* RuMg2H4 [No. 63]: r2SCAN Ru–H nearest-neighbor distance 1.66 Å, Mg–H nearest-neighbor distance 2.09 Å
* TiBa4N4 [No. 2], Ba monovacancy, site 2i at 0.25 0.73 0.46, in equilibrium with the phases into which the crystal would decompose: r2SCAN with HSE06 band edges formation energy ΔEf with the Fermi level at the center of the bandgap 1.17 eV
* Co2PbCs3F9 [No. 164]: r2SCAN+U electron density-of-states effective mass 26 m₀, effective density of states for electrons at T = 300 K 3.3e+21 cm^-3, energy of the next same-spin conduction band above the lowest conduction band 0.65 eV, mh* 30 m₀, hole DOS mass mdh 17 m₀, effective valence band density of states (300 K) 1.7e+21 cm^-3
* In4ScY5 [No. 123]: r2SCAN g(EF) 0.50 per eV per atom